Computed values

compound; space group; case; functional; remark; net magnetic moment [μB per atom]
Na3CrMo2O6; C2/m, #12; -; DFT-HSE06; not the ground state; 0.2
FePt2Ga; I4/mmm; +2% uniaxial strain along [001]; PBEsol+SOC; -; 0.8